Simulation summary

We ran PBEsol on barium lanthanum tantalum oxide (Ba<sub>2</sub>LaTaO<sub>6</sub>) [R-3] (uniaxial [1-100] strain of +0.8%) (remark: doubtful: the cells may differ in a second way, such as a distortion that only some of them made, so their differences needn't come from the stated change) and found that its uniaxial stress, positive in tension is 0.588 GPa.